Simulation summary

KH₄F₅ in I4₁/a | r²SCAN | Vzz(K) -0.26 ×10²¹ V/m² | electric field gradient asymmetry η at the potassium nucleus 0.00 | magnitude of the K quadrupole coupling constant 0.378 MHz | highest K NQR frequency 0.189 MHz | Vzz(H) 2.86 ×10²¹ V/m² | electric field gradient asymmetry η at the hydrogen nucleus 0.01
ScPdAu in I4mm | r²SCAN | Vzz(Sc) 0.71 ×10²¹ V/m² | electric field gradient asymmetry η at the scandium nucleus 0.00 | magnitude of the Sc quadrupole coupling constant 3.77 MHz | highest Sc NQR frequency 0.808 MHz | Vzz(Pd) -6.44 ×10²¹ V/m² | electric field gradient asymmetry η at the palladium nucleus 0.00
CsSnH in P2₁/m | r2SCAN+rVV10 | Vzz(Cs) -3.02 ×10²¹ V/m² | electric field gradient asymmetry η at the cesium nucleus 0.65 | magnitude of the Cs quadrupole coupling constant 0.251 MHz | highest Cs NQR frequency 0.051 MHz | Vzz(Sn) -13.1 ×10²¹ V/m² | electric field gradient asymmetry η at the tin nucleus 0.52
AgIn5Te8 in P-42m | r2SCAN+rVV10 | Vzz(Ag) -0.193 ×10²¹ V/m² | electric field gradient asymmetry η at the silver nucleus 0.00
LaCu₄Ag₈ in I4/mmm | r²SCAN | Vzz(La) -1.39 ×10²¹ V/m² | electric field gradient asymmetry η at the lanthanum nucleus 0.00 | magnitude of the La quadrupole coupling constant 6.91 MHz | highest La NQR frequency 1.48 MHz | Vzz(Cu) 2.92 ×10²¹ V/m² | electric field gradient asymmetry η at the copper nucleus 0.79
Hf4Bi2SbAs in P-3m1 | r²SCAN | Vzz(Bi) -7.09 ×10²¹ V/m² | electric field gradient asymmetry η at the bismuth nucleus 0.00 | magnitude of the Bi quadrupole coupling constant 72.4 MHz | highest Bi NQR frequency 12.1 MHz | Vzz(Sb) 2.88 ×10²¹ V/m² | electric field gradient asymmetry η at the antimony nucleus 0.00
Cu₂MgTiSe₄ in I-42m | r²SCAN | Vzz(Cu) -0.59 ×10²¹ V/m² | electric field gradient asymmetry η at the copper nucleus 0.00 | magnitude of the Cu quadrupole coupling constant 3.15 MHz | highest Cu NQR frequency 1.57 MHz | Vzz(Mg) 0.40 ×10²¹ V/m² | electric field gradient asymmetry η at the magnesium nucleus 0.00
Ba2AcAg5Se6 in C2/m | r2SCAN+rVV10 | Vzz(Ba) -3.48 ×10²¹ V/m² | electric field gradient asymmetry η at the barium nucleus 0.38 | magnitude of the Ba quadrupole coupling constant 19.9 MHz | highest Ba NQR frequency 10.2 MHz | Vzz(Ac) -6.07 ×10²¹ V/m² | electric field gradient asymmetry η at the actinium nucleus 0.77
KNdSiS₄ in P2₁ | r2SCAN+rVV10 | Vzz(K) 0.85 ×10²¹ V/m² | electric field gradient asymmetry η at the potassium nucleus 0.39 | magnitude of the K quadrupole coupling constant 1.24 MHz | highest K NQR frequency 0.635 MHz | Vzz(Si) -1.19 ×10²¹ V/m² | electric field gradient asymmetry η at the silicon nucleus 0.39
La₄As₃ in I-43d | r2SCAN+rVV10 | Vzz(La) -6.56 ×10²¹ V/m² | electric field gradient asymmetry η at the lanthanum nucleus 0.00 | magnitude of the La quadrupole coupling constant 32.7 MHz | highest La NQR frequency 7.00 MHz | Vzz(As) 4.85 ×10²¹ V/m² | electric field gradient asymmetry η at the arsenic nucleus 0.00
V₆NiAu in Pm-3 | r²SCAN | Vzz(V) 0.99 ×10²¹ V/m² | electric field gradient asymmetry η at the vanadium nucleus 0.09 | magnitude of the V quadrupole coupling constant 1.25 MHz | highest V NQR frequency 0.268 MHz | Vzz(Ni) -0.14 ×10²¹ V/m² | electric field gradient asymmetry η at the nickel nucleus 0.00
La₂YScO in P4/mmm | r2SCAN+rVV10 | Vzz(Sc) -7.55 ×10²¹ V/m² | electric field gradient asymmetry η at the scandium nucleus 0.00 | magnitude of the Sc quadrupole coupling constant 40.1 MHz | highest Sc NQR frequency 8.60 MHz | Vzz(O) -2.33 ×10²¹ V/m² | electric field gradient asymmetry η at the oxygen nucleus 0.00
barium tetrafluorobromate (BaBr₂F₈) in I-4 | r²SCAN | Vzz(Br) -160 ×10²¹ V/m² | electric field gradient asymmetry η at the bromine nucleus 0.02 | magnitude of the Br quadrupole coupling constant 1196 MHz | highest Br NQR frequency 598 MHz
Y₂MnGaC in P4/mmm | r²SCAN | Vzz(Ga) -1.84 ×10²¹ V/m² | electric field gradient asymmetry η at the gallium nucleus 0.00 | magnitude of the Ga quadrupole coupling constant 7.63 MHz | highest Ga NQR frequency 3.81 MHz | Vzz(C) -0.71 ×10²¹ V/m² | electric field gradient asymmetry η at the carbon nucleus 0.00
Cd₂NpMoO₈ in Cmmm | r2SCAN+U | Vzz(Cd) 3.24 ×10²¹ V/m² | electric field gradient asymmetry η at the cadmium nucleus 0.80 | Vzz(Mo) -20.9 ×10²¹ V/m² | electric field gradient asymmetry η at the molybdenum nucleus 0.36 | magnitude of the Mo quadrupole coupling constant 11.1 MHz | highest Mo NQR frequency 3.25 MHz
LaYMg17 in R3m | r²SCAN | Vzz(La) 0.04 ×10²¹ V/m² | Vzz(Y) 0.28 ×10²¹ V/m² | electric field gradient asymmetry η at the yttrium nucleus 0.00
TlCuThTe₃ in Cmcm | r2SCAN+rVV10 | Vzz(Tl) -4.68 ×10²¹ V/m² | electric field gradient asymmetry η at the thallium nucleus 0.62 | Vzz(Cu) -0.28 ×10²¹ V/m² | electric field gradient asymmetry η at the copper nucleus 0.80 | magnitude of the Cu quadrupole coupling constant 1.50 MHz | highest Cu NQR frequency 0.827 MHz
TaFeNiRh in Pmmm | r²SCAN | Vzz(Ta) -2.44 ×10²¹ V/m² | electric field gradient asymmetry η at the tantalum nucleus 0.48 | magnitude of the Ta quadrupole coupling constant 187 MHz | highest Ta NQR frequency 39.1 MHz | Vzz(Fe) 3.03 ×10²¹ V/m² | electric field gradient asymmetry η at the iron nucleus 0.98
Na₂Ca₃Br₆Cl₂ in R-3m | r2SCAN+rVV10 | Vzz(Cl) -1.25 ×10²¹ V/m² | electric field gradient asymmetry η at the chlorine nucleus 0.00 | magnitude of the Cl quadrupole coupling constant 2.48 MHz | highest Cl NQR frequency 1.24 MHz
La₂Ir₃Ge₅ in Ibam | r²SCAN | Vzz(La) -3.38 ×10²¹ V/m² | electric field gradient asymmetry η at the lanthanum nucleus 0.88 | magnitude of the La quadrupole coupling constant 16.8 MHz | highest La NQR frequency 3.31 MHz
Rb₂PbZn₂Se₄ in C2/m | r2SCAN+rVV10 | Vzz(Zn) -3.81 ×10²¹ V/m² | electric field gradient asymmetry η at the zinc nucleus 0.40 | magnitude of the Zn quadrupole coupling constant 11.3 MHz | highest Zn NQR frequency 3.28 MHz
Tl4Bi3InS8 in R-3m | r2SCAN+rVV10 | Vzz(Bi) 2.88 ×10²¹ V/m² | electric field gradient asymmetry η at the bismuth nucleus 0.17 | magnitude of the Bi quadrupole coupling constant 29.4 MHz | highest Bi NQR frequency 4.88 MHz | Vzz(In) 1.39 ×10²¹ V/m² | electric field gradient asymmetry η at the indium nucleus 0.00
CrTa2O6 in P21/c | r2SCAN+U | Vzz(Cr) 6.48 ×10²¹ V/m² | electric field gradient asymmetry η at the chromium nucleus 0.69 | magnitude of the Cr quadrupole coupling constant 23.5 MHz | highest Cr NQR frequency 12.7 MHz | Vzz(Ta) 11.5 ×10²¹ V/m² | electric field gradient asymmetry η at the tantalum nucleus 0.29
RbLiHgF6 in P312 | r²SCAN | Vzz(Rb) -5.30 ×10²¹ V/m² | electric field gradient asymmetry η at the rubidium nucleus 0.00 | magnitude of the Rb quadrupole coupling constant 17.1 MHz | highest Rb NQR frequency 8.56 MHz | Vzz(Li) -0.014 ×10²¹ V/m² | electric field gradient asymmetry η at the lithium nucleus 0.00